r2SCAN with spin–orbit coupling gives Hf<sub>2</sub>Ni<sub>2</sub>GaSb in I-42d (remark: The undoped crystal's own electrons and holes change the coefficient by 10 μV/K or more up to 10¹⁹ per cm³ at 600 K and up to 10²⁰ at 900 K, and the second set's often at heavier doping and lower temperature too. Those values, of which some even have their sign reversed, hang on the gap, and on giving electrons and holes the same relaxation time. HSE06 gives these bands a gap of 0.50 eV) an intrinsic a-axis conductivity per unit relaxation time (σ<sub>a</sub>/τ) at room temperature of 0.00012 ×10¹⁸ per Ω m s, an intrinsic a-axis conductivity per unit relaxation time (σ<sub>a</sub>/τ) at T = 600 K of 0.067 ×10¹⁸ per Ω m s, an intrinsic a-axis conductivity per unit relaxation time (σ<sub>a</sub>/τ) at T = 900 K of 0.73 ×10¹⁸ per Ω m s, an intrinsic electrical conductivity in the c direction divided by the relaxation time at room temperature of 8e-05 ×10¹⁸ per Ω m s, an intrinsic electrical conductivity in the c direction divided by the relaxation time at 600 K of 0.056 ×10¹⁸ per Ω m s and an intrinsic electrical conductivity in the c direction divided by the relaxation time at 900 K of 0.63 ×10¹⁸ per Ω m s.
r2SCAN with spin–orbit coupling predicts that SrCaZnBi<sub>2</sub> in Cmc2<sub>1</sub> (remark: The undoped crystal's own electrons and holes change the coefficient by 10 μV/K or more up to 10¹⁹ per cm³ at 300 K, up to 10²⁰ at 600 K and up to 10²⁰ at 900 K, and the second set's often at heavier doping and lower temperature too. Those values, of which some even have their sign reversed, hang on the overlap, and on giving electrons and holes the same relaxation time. r2SCAN can close a real gap. HSE06 gives these bands no gap) has an intrinsic a-axis conductivity per unit relaxation time (σ<sub>a</sub>/τ) at room temperature of 7.8 ×10¹⁸ per Ω m s, an intrinsic a-axis conductivity per unit relaxation time (σ<sub>a</sub>/τ) at T = 600 K of 11 ×10¹⁸ per Ω m s, an intrinsic a-axis conductivity per unit relaxation time (σ<sub>a</sub>/τ) at T = 900 K of 14 ×10¹⁸ per Ω m s, a σ<sub>b</sub>/τ (undoped, 300 K) of 2.6 ×10¹⁸ per Ω m s, a σ<sub>b</sub>/τ (undoped, 600 K) of 3.5 ×10¹⁸ per Ω m s and a σ<sub>b</sub>/τ (undoped, 900 K) of 4.7 ×10¹⁸ per Ω m s.
HSE06 with spin–orbit coupling predicts that orthorhombic AuTe2I in No. 51 has an undoped conductivity σ divided by scattering time τ at room temperature of 17 ×10¹⁸ per Ω m s, an undoped conductivity σ divided by scattering time τ at 600 K of 19 ×10¹⁸ per Ω m s and an undoped conductivity σ divided by scattering time τ at 900 K of 23 ×10¹⁸ per Ω m s.
HSE06 with spin–orbit coupling predicts that CaLa2Te4 in I-42d has an undoped conductivity σ divided by scattering time τ at 900 K of 0.00042 ×10¹⁸ per Ω m s.
r2SCAN with spin–orbit coupling gives Ca<sub>3</sub>GaN<sub>3</sub> in P6<sub>3</sub>/m (remark: The undoped crystal's own electrons and holes change the coefficient by 10 μV/K or more up to 10¹⁸ per cm³ at 900 K, and the second set's often at heavier doping and lower temperature too. Those values hang on the gap, and on giving electrons and holes the same relaxation time. r2SCAN usually makes a gap too narrow. HSE06 gives these bands a gap of 1.86 eV) an undoped conductivity σ divided by scattering time τ at 900 K of 0.0041 ×10¹⁸ per Ω m s.
HSE06 hybrid DFT gives PrP<sub>5</sub> (praseodymium pentaphosphide) in P2<sub>1</sub>/m an undoped conductivity σ divided by scattering time τ at room temperature of 5.1e-05 ×10¹⁸ per Ω m s, an undoped conductivity σ divided by scattering time τ at 600 K of 0.024 ×10¹⁸ per Ω m s and an undoped conductivity σ divided by scattering time τ at 900 K of 0.24 ×10¹⁸ per Ω m s.
r2SCAN with spin–orbit coupling predicts that OsPS in P2<sub>1</sub>/c (remark: The undoped crystal's own electrons and holes change the coefficient by 10 μV/K or more up to 10¹⁹ per cm³ at 900 K, and the second set's often at heavier doping and lower temperature too. Those values hang on the gap, and on giving electrons and holes the same relaxation time. r2SCAN usually makes a gap too narrow. HSE06 gives these bands a gap of 1.56 eV) has an undoped conductivity σ divided by scattering time τ at 600 K of 0.00076 ×10¹⁸ per Ω m s and an undoped conductivity σ divided by scattering time τ at 900 K of 0.035 ×10¹⁸ per Ω m s.
r2SCAN with spin–orbit coupling gives BaLaCuS<sub>3</sub> in Pnma (remark: The undoped crystal's own electrons and holes change the coefficient by 10 μV/K or more up to 10¹⁸ per cm³ at 900 K, and the second set's often at heavier doping and lower temperature too. Those values hang on the gap, and on giving electrons and holes the same relaxation time. r2SCAN usually makes a gap too narrow) an undoped conductivity σ divided by scattering time τ at 900 K of 0.0034 ×10¹⁸ per Ω m s.
r2SCAN with spin–orbit coupling predicts that CaRu<sub>2</sub>P<sub>2</sub> in I4/mmm (remark: The undoped crystal's own electrons and holes change the coefficient by 10 μV/K or more up to 10²¹ per cm³ at 300 K, up to 10²¹ at 600 K and up to 10²¹ at 900 K, and the second set's often at heavier doping and lower temperature too. Those values, of which some even have their sign reversed, hang on the overlap, and on giving electrons and holes the same relaxation time. r2SCAN can close a real gap. HSE06 gives these bands no gap) has an intrinsic a-axis conductivity per unit relaxation time (σ<sub>a</sub>/τ) at room temperature of 300 ×10¹⁸ per Ω m s, an intrinsic a-axis conductivity per unit relaxation time (σ<sub>a</sub>/τ) at T = 600 K of 300 ×10¹⁸ per Ω m s, an intrinsic a-axis conductivity per unit relaxation time (σ<sub>a</sub>/τ) at T = 900 K of 300 ×10¹⁸ per Ω m s, an intrinsic electrical conductivity in the c direction divided by the relaxation time at room temperature of 470 ×10¹⁸ per Ω m s, an intrinsic electrical conductivity in the c direction divided by the relaxation time at 600 K of 470 ×10¹⁸ per Ω m s and an intrinsic electrical conductivity in the c direction divided by the relaxation time at 900 K of 470 ×10¹⁸ per Ω m s.
r2SCAN with spin–orbit coupling gives Sc4GeTe4 in C2/m (remark: The undoped crystal's own electrons and holes change the coefficient by 10 μV/K or more up to 10²⁰ per cm³ at 300 K, up to 10²⁰ at 600 K and up to 10²⁰ at 900 K, and the second set's often at heavier doping and lower temperature too. Those values, of which some even have their sign reversed, hang on the overlap, and on giving electrons and holes the same relaxation time. r2SCAN can close a real gap. HSE06 gives these bands no gap) an undoped conductivity σ divided by scattering time τ at room temperature of 40 ×10¹⁸ per Ω m s, an undoped conductivity σ divided by scattering time τ at 600 K of 42 ×10¹⁸ per Ω m s and an undoped conductivity σ divided by scattering time τ at 900 K of 45 ×10¹⁸ per Ω m s.
r2SCAN with spin–orbit coupling gives Ag<sub>2</sub>InGaO<sub>4</sub> in P-3m1 (remark: The undoped crystal's own electrons and holes change the coefficient by 10 μV/K or more up to 10¹⁸ per cm³ at 600 K and up to 10¹⁹ at 900 K, and the second set's often at heavier doping and lower temperature too. Those values, of which some even have their sign reversed, hang on the gap, and on giving electrons and holes the same relaxation time. r2SCAN usually makes a gap too narrow. HSE06 gives these bands a gap of 1.74 eV) an undoped conductivity σ divided by scattering time τ at 600 K of 0.0046 ×10¹⁸ per Ω m s and an undoped conductivity σ divided by scattering time τ at 900 K of 0.11 ×10¹⁸ per Ω m s.
r2SCAN with spin–orbit coupling predicts that Ag<sub>2</sub>AuAlF<sub>6</sub> in C2/m has an undoped conductivity σ divided by scattering time τ at 900 K of 0.00026 ×10¹⁸ per Ω m s.